First-principles data

TaNb5N6 (P-62m) was studied in PET-OMat-S (machine-learned potential), where its cell volume V equals 130.8 Å³ and its number of formula units Z equals 1. Y$_2$Ru$_2$Al (Cmce) was studied in DFT-r2SCAN, where its unit cell volume (20 atoms) equals 400.0 Å³.